formula & space group & case & theory & lowest ω_opt(Γ) (< 0 if imaginary) [cm⁻¹] \\
\hline
tetragonal Ti2VSi2 & P4/mbm, tetragonal & -0.5% strain applied along the [110] axis & r2SCAN & 148.6 \\
orthorhombic Cs2SnSe3 & Cmcm, orthorhombic & - & MACE-MPA-0+D3(BJ) (machine-learned potential) & 13.40 \\
trigonal TiWSSe3 & P3m1, trigonal & - & r2SCAN+rVV10 & 23.98 \\
tetragonal Fr2CdH4 & I4/mmm, tetragonal & applied [001]–[110] shear of +5.4% & HISS & -205.6 \\
rhombohedral Ba2AgCuAl6 & R-3m, rhombohedral & - & PBEsol & -52.79 \\
Ba2Zn2SiPb & P-6m2 & - & PET-OMat-S (machine-learned potential) & 16.14 \\
epsilon-tantalum nitride & P-62m, hexagonal & biaxially strained by +1.6% in the (0001) plane & PBEsol & 145.1 \\
monoclinic CsLiSnBr4Cl2 & C2, monoclinic & - & r2SCAN & 27.32 \\